Crystal  Space group  Method  Density of states N(E) averaged over approximately E$_{F}$ ± 0.2 eV [states/eV per atom]
rhombohedral ordered Hf$_{0.5}$Zr$_{0.5}$C  #166  LDA  0.149